Q: What does r2SCAN and PBEsol+U give for InVSe3 in #11?
A: The electronic permittivity is 13.6, the ionic permittivity is 3.64, the refractive index is 3.69, the birefringence is 0.540, the reflectance below the gap is 0.329 and the electronic polarisability is 23.3 Å³ per formula unit.